| Crystal | Space group | Method | Result |
|---|---|---|---|
| Mg2SnSiP4 | #82 | HSE | theoretical band gap E_g 2.3 eV |
| BaSr2CaPd | #123 | r²SCAN | ω_p 2.78 eV; Fermi velocity v_F (rms) 4.51 ×10⁵ m/s; ρ·λ 30.2 ×10⁻¹⁶ Ω m²; minimum plasma frequency 2.68 eV; ħω_p (max) 2.98 eV; product of bulk resistivity and mean free path (ρ_0λ) along the optimal axis 27.1 ×10⁻¹⁶ Ω m² |